Computed values

With r2SCAN, we obtain for Cu2Sr3As2F2 (space group R-3m, rhombohedral) a cell volume V (hexagonal axes) of 551.1 Å³, a number of formula units Z of 3 and a volume per atom of 20.41 Å³.

With r2SCAN+rVV10, we obtain for NbTlCsBr6 (space group C2/c, monoclinic) a cell volume V (36 atoms) of 1341 Å³.

With PBEsol, we obtain for CuPtTe2 (space group P4/mmm, tetragonal) a cell volume V of 81.33 Å³ and a number of atoms in the cell of 4.

Calculations on Zr2TiHfO8 (space group C222, orthorhombic) with PBE+U yield a cell volume V of 331.8 Å³ and a number of formula units Z of 2.

With r2SCAN-L, we obtain for NbK2F4 (space group I4/mmm, tetragonal) a cell volume V of 241.9 Å³ and a number of formula units Z of 2.

Calculations on AlGa4Ni5 (space group P4/mmm, tetragonal) with r2SCAN+rVV10 yield a cell volume V (10 atoms) of 117.7 Å³.

Calculations on Ni7Co5 (space group Cmmm, orthorhombic) with r2SCAN yield a cell volume V of 253.7 Å³ and a number of formula units Z of 2.

With r2SCAN, we obtain for plutonium phosphide (PuP) (space group Fm-3m, cubic) a cell volume V of 187.6 Å³, a number of formula units Z of 4 and a volume per atom of 23.46 Å³.

With r2SCAN, we obtain for Y3Mg2Ru (space group Cmmm) a cell volume V of 596.6 Å³ and a number of atoms in the cell of 24.

Calculations on Al3Hf2 (space group Fdd2, orthorhombic) with r2SCAN yield a cell volume V (Z = 8) of 715.8 Å³.

With r2SCAN, we obtain for Ag4Mo (space group I4/mmm, tetragonal) a cell volume V of 167.0 Å³, a number of atoms in the cell of 10 and a volume per atom of 16.70 Å³.

Calculations on cubic perovskite rubidium triiodoplumbate with PBE yield a cell volume V of 260.7 Å³, a number of formula units Z of 1 and a volume per atom of 52.13 Å³.

Calculations on Sn2RhCo2Sc2 (space group Cm, monoclinic) with PBEsol yield a cell volume V of 231.2 Å³ and a number of atoms in the cell of 14.

With r2SCAN, we obtain for Hf12TiN7 (space group R-3) a cell volume V (hexagonal axes) of 888.6 Å³, a number of formula units Z of 3 and a volume per atom of 14.81 Å³.

Calculations on ZrScTe (space group P4/nmm, tetragonal) with r2SCAN yield a cell volume V (6 atoms) of 136.8 Å³.

Calculations on GaZn3Cu (space group Cmcm, orthorhombic) with r2SCAN+rVV10 yield a cell volume V of 281.2 Å³, a number of formula units Z of 4 and a volume per atom of 14.06 Å³.

Calculations on Ca3BSbO3 (space group P6_3/mmc, hexagonal) with PBEsol yield a cell volume V (Z = 2) of 285.8 Å³.

With r2SCAN+rVV10, we obtain for MgNa2F4 (space group Pbam, orthorhombic) a cell volume V (Z = 2) of 161.3 Å³.

With r2SCAN+rVV10, we obtain for LaLi3I6 (space group C2/m, monoclinic) a cell volume V of 696.2 Å³ and a number of formula units Z of 2.

With r2SCAN, we obtain for TaRe2 (space group I4/mmm) a cell volume V of 94.50 Å³, a number of atoms in the cell of 6 and a volume per atom of 15.75 Å³.

With r2SCAN, we obtain for Mg3CaSi3O10 (space group P-1, triclinic) a cell volume V (Z = 4) of 722.8 Å³ and a volume per atom of 10.63 Å³.

Calculations on Cd2SeTe (space group R3m, rhombohedral) with OFR2 yield a cell volume V (hexagonal axes) of 747.1 Å³, a number of formula units Z of 6 and a volume per atom of 31.13 Å³.

Calculations on AlZn2Nb (space group P4/mmm, tetragonal) with r2SCAN yield a cell volume V (Z = 1) of 60.08 Å³.

Calculations on ZrCa6S8 (space group Fm-3m, cubic) with PBEsol yield a cell volume V (Z = 4) of 1399 Å³ and a volume per atom of 23.31 Å³.